DFT results

Q: What does DFT-r2SCAN give for Ti2Pd3 (Cmcm)?
A: The a-axis plasma energy is 2.7 eV, the b-axis plasma energy is 3.1 eV and the ħω_p,c is 3.3 eV.

Task: estimate the DFT-HSE06 result for Pb2VO2F5 (P-1).
Answer: calculated E_gap 3.88 eV

Q: What does DFT (LDA) give for GaInAsSb (P3m1) (-0.75% equibiaxial strain in (11-20))?
A: The volume per atom is 27.5 Å³ per atom.

Q: What does DFT-r2SCAN give for ScNiRuZn (Pmmm)?
A: The Sc 3d projected DOS at the Fermi level (states/eV per Sc atom) is 0.26, the Ni 3d projected DOS at the Fermi level (states/eV per Ni atom) is 0.32, the Ru 4d projected DOS at the Fermi level (states/eV per Ru atom) is 0.69 and the Zn 3d projected DOS at the Fermi level (states/eV per Zn atom) is 0.019.

Q: What does HSE06+SOC give for LaMgAuP2 (P3m1)?
A: The σ_aa/τ at zero doping and T = 600 K is 0.0032 ×10¹⁸ per Ω m s, the σ_aa/τ at zero doping and T = 900 K is 0.082 ×10¹⁸ per Ω m s, the intrinsic electrical conductivity in the c direction divided by the relaxation time at 600 K is 0.0028 ×10¹⁸ per Ω m s and the intrinsic electrical conductivity in the c direction divided by the relaxation time at 900 K is 0.066 ×10¹⁸ per Ω m s.

Q: What does DFT-r2SCAN give for Ca2La3Pd2 (C2/m)?
A: The second-order elastic constant C44 is 21.7 GPa, the second-order elastic constant C55 is 13.4 GPa, the second-order elastic constant C66 is 18.8 GPa, the second-order elastic constant C15 is 4.9 GPa, the second-order elastic constant C25 is -0.2 GPa and the second-order elastic constant C35 is 4.6 GPa.

Task: estimate the r2SCAN+rVV10 result for C2H12CuN8O8 (C2/c).
Answer: absolute difference between majority- and minority-spin VBM energies 0.63 eV and spin splitting between the conduction band edges 0.05 eV

Task: estimate the DFT-r2SCAN result for Ba6AuZn2N (P21/c).
Answer: magnitude of m_s(Zn) with SOC 0.18 μ_B